DFT (r2SCAN) gives Y₂CuGe₂ in C2/m a B_0 of 92 GPa.

HISS predicts that the (010) Sn₂STe surface in Pmc2₁ (13.8 Å thick film) has a VBM depth below vacuum of 5.10 eV.

DFT (r2SCAN) gives Hf₂Fe₃Ga₄ in Fmmm a Hf magnetic moment of -0.35 Bohr magnetons and a Ga magnetic moment of -0.04 Bohr magnetons.

PBE0 predicts that Sr on Zr's site in monoclinic ZrO2 in P21/c (remark: the host may rearrange around Sr_Zr(+2); the host may rearrange around Sr_Zr(0)) has a charge-state transition level (2+/0) referenced to the VBM of 0.72 eV.